DFT results

VCaCs<sub>2</sub>I<sub>6</sub> [Fm-3m]
functional: PBE
total magnetic moment: 0.00 μB per formula unit

Ca<sub>2</sub>Li<sub>3</sub>SbO<sub>6</sub> [C2/m]
functional: r2SCAN0
total magnetic moment: 0.00 μB per formula unit

Ni<sub>2</sub>CdO<sub>4</sub> [I4<sub>1</sub>/a]
functional: PBEsol
total magnetic moment: 1.95 μB per formula unit

Tl<sub>3</sub>Se<sub>2</sub> [R-3m]
functional: r2SCAN
total magnetic moment: 0.00 μB per formula unit

Lu2Ni2Sn [Immm]
functional: r2SCAN
total magnetic moment: 0.00 μB per formula unit

Co<sub>3</sub>Ca<sub>2</sub>O<sub>8</sub> [R-3m]
functional: r2SCAN
remark: the magnetic order is undecided
total magnetic moment: 3.00 μB per formula unit

CrCu<sub>2</sub>Se<sub>4</sub> [Aem2]
functional: rev-vdW-DF2
remark: another spin order may be lower
total magnetic moment: 0.83 μB per formula unit

MoBaSe<sub>3</sub> [P6<sub>3</sub>/mmc]
functional: LAK
remark: another spin order may be lower
total magnetic moment: 1.66 μB per formula unit